Simulation summary

According to r²SCAN+rVV10, Pb7O(BO3)(CO3)3(OH)3 (P63mc) has a net spin moment of 0.00 μ_B/atom.
At the SevenNet-0+D3(BJ) (machine-learned potential) level, a sheet of CaH4CdO4 (P2/m) (1 layer) shows a cleavage energy Ecl of 0.41 J/m2.